DFT results

Task: estimate the PET-OMat-S (machine-learned potential) result for YNiAg [No. 63].
Answer: unit cell volume (12 atoms) 227.6 Å³ and volume per atom 18.96 Å³